When GdInO3 (R-3c, #167) is calculated with DFT-HSE06, the volume of the conventional unit cell (hexagonal axes, Z = 6) is 401.8 Å³. When EuBi2 (I41/amd, #141) is calculated with r2SCAN+rVV10, the volume of the conventional unit cell is 749.8 Å³, the number of atoms in the cell is 24 and the volume per atom is 31.24 Å³. When In2Ga3N5 (R3m, #160) is calculated with GFN1-xTB (tight binding), the volume of the conventional unit cell (hexagonal axes) is 433.9 Å³ and the number of formula units Z is 3. When V2Re (P-3m1, #164) is calculated with DFT-PBEsol, the volume of the conventional unit cell is 40.11 Å³ and the number of formula units Z is 1. We ran DFT-PBE on Ru2Ge3 (P-3m1) and found that its volume of the conventional unit cell (5 atoms) is 80.46 Å³. When CaEuGeAs2 (Cm, #8) is calculated with DFT-PBEsol, the volume of the conventional unit cell (20 atoms) is 479.9 Å³. When Zr3O (R-3c, #167) is calculated with DFT-HSE06, the volume of the conventional unit cell (hexagonal axes) is 428.0 Å³, the number of atoms in the cell is 24 and the volume per atom is 17.83 Å³. When ordered CsIn0.5Al0.5Cl3 (Fm-3m, #225) is calculated with SevenNet-0+D3(BJ) (machine-learned potential), the volume of the conventional unit cell is 1228 Å³ and the number of atoms in the cell is 40. We ran DFT-PBEsol on HfTi2Nb2N5 (R-3m) and found that its volume of the conventional unit cell (hexagonal axes) is 306.2 Å³ and its number of formula units Z is 3. We ran PET-OMat-S (machine-learned potential) on Cu2SnSSe2 (Cmc21, #36) and found that its volume of the conventional unit cell (24 atoms) is 547.8 Å³. When ordered CdS0.6Te0.4 (Imm2, #44) is calculated with r2SCAN+D3(BJ)-ATM, the volume of the conventional unit cell is 570.8 Å³, the number of atoms in the cell is 20 and the volume per atom is 28.54 Å³. When ZrTi3S8 (R-3m, #166) is calculated with DFT-r2SCAN, the volume of the conventional unit cell (hexagonal axes) is 746.1 Å³ and the number of formula units Z is 3.